With r2SCAN+rVV10 and r2SCAN, we obtain for GeTe (germanium telluride) in Pnma an average electronic dielectric constant of 17.84. Measurements on GeTe (R3m) find an electronic permittivity of 36 (295 K).
With DFT-r2SCAN, we obtain for AgCuIn2S4 in I-42m an average electronic dielectric constant of 8.42.